Calculated properties

Cmce CoGe2(201) on P43212 SiO2(100)
functional: r2SCAN+rVV10
shortest distance across: 1.81 Å

CrAgO$_{4}$ (P-1)
functional: r2SCANh
largest atomic moment: 0.48 μB
magnetisation: 0.00 T
lead of parallel spins over the best other order: -15 meV per magnetic atom

α-quartz germanium dioxide (P3$_{1}$21), (V$_\text{O}$ + V$_\text{O}$) complex
functional: HSE
binding energy (positive if they attract) (Fermi level at mid-gap): 0.10 eV
binding energy (positive if they attract) (between neutral defects): 0.10 eV

Ba4PuNb3O12 (Im-3m)
functional: r²SCAN
states at Fermi level with spin-orbit coupling: 0.29 per eV per atom

Pt6Mn5Al (C2/m)
functional: HSE
remark: not the ground state
density of states within about 0.4 eV of the Fermi level: 0.332 states/eV per atom
spin polarisation near the Fermi level: -20.08 %
largest spin moment on one atom: 4.272 μB

MnSb2Y6 (P-62m, hexagonal)
functional: r2SCAN+rVV10
quadrupole coupling size (Sb): 12.7 MHz
highest NQR line (Sb): 3.80 MHz

C$_{7}$H$_{6}$N$_{2}$O$_{5}$ (Cc)
functional: r2SCAN+rVV10
energy above hull: 578 meV/atom
cohesive energy: 4.74 eV/atom
density: 1.73 g/cm³

HgMoSe2 (P-6m2)
functional: HSE
calculated least direct gap: 0.41 eV

CsVSeS2 (P-1)
functional: r2SCAN+rVV10
electrons per atom (filled shells, S 3p): 4.6
band centre from the valence band top (filled shells, S 3p): -3.16 eV

Pd$_{2}$CuF$_{11}$ (Ibam)
functional: r2SCAN+rVV10
nearest neighbours (Pd–F): 1.84 Å
nearest neighbours (Cu–F): 1.85 Å

Mg6InGa5 (Immm)
functional: r²SCAN
resistivity times mean free path along worst axis: 9.86 ×10⁻¹⁶ Ω m²

C$_{10}$H$_{17}$AuCuN$_{6}$O (P-1)
functional: r2SCAN+rVV10
sizes of spin moments (with spin-orbit coupling, Cu): 0.63 μB

Sr6Sc2Al4O15 (C2), Al vacancy, site 4c at 0.19 0.04 0.76
functional: r2SCAN with HSE06 band edges
remark: further charges may be stable
emission width at 300 K (electron capture at charge -2): 0.78 eV

BaAuSF (Cmme), O on F's site, in the growth that favours it most
functional: r2SCAN with HSE06 band edges
formation energy with Fermi level at valence band top (charge 0): 1.54 eV
formation energy with Fermi level at valence band top (charge -1): 1.59 eV

Ni8ZnP2 (P-1)
functional: r²SCAN
elastic constant (C11): 281 GPa
elastic constant (C12): 168 GPa
elastic constant (C13): 156 GPa
elastic constant (C22): 254 GPa
elastic constant (C23): 161 GPa
elastic constant (C33): 322 GPa

K3ReO2(CN)4 (P-1)
functional: r²SCAN
elastic constant (C45): 0.0 GPa
elastic constant (C46): 0.0 GPa
elastic constant (C56): 1.1 GPa

Mg$_{3}$Si$_{2}$ (P4/mbm)
functional: r²SCAN
wavelength (dip in reflectance): 610 nm
reflectance (dip in reflectance): 50 %

Pd$_{4}$Ni$_{2}$Sc (Cmmm), (010) surface plane
functional: r²SCAN
surface energy: 1.9 J/m²

Ga$_{2}$Zn$_{3}$Mg$_{2}$ (C2/m)
functional: r²SCAN
width of hyperbolic range: 0.00 eV
mean interband ε2 from 800 to 2500 nm: 47

ordered Cd$_{0.5}$Zn$_{0.5}$GeAs$_{2}$ (I-4), at 300 kelvin
functional: r²SCAN
median free path (heat carriers): 230 nm
median speed (heat carriers): 2.3 km/s
median lifetime (heat carriers): 96 ps

Cu$_{2}$PO$_{4}$ (P-1), at 300 kelvin
functional: r²SCAN
median speed (heat carriers along the best direction): 1.7 km/s
median lifetime (heat carriers along the best direction): 1.7 ps

ReW$_{2}$CrSrNa$_{3}$O$_{12}$ (P2/c)
functional: r2SCAN+U
largest atomic moment: 2.35 μB
magnetisation: 0.00 T
lead of parallel spins over the best other order: -108 meV per magnetic atom

Sn$_{5}$TlBr$_{12}$ (C2/m)
functional: r2SCAN+rVV10
plasma frequency: 0.29 eV
rms Fermi velocity: 0.70 ×10⁵ m/s
resistivity times mean free path: 424 ×10⁻¹⁶ Ω m²
lowest plasma frequency: 0.19 eV
highest plasma frequency: 0.38 eV
resistivity times mean free path along best axis: 267 ×10⁻¹⁶ Ω m²

Zn$_{2}$HgBeS$_{4}$ (R3m)
functional: GGA-PBEsol
remark: doubtful
mean electronic relative permittivity: 6.853
long-wavelength refractive index (mean over directions): 2.618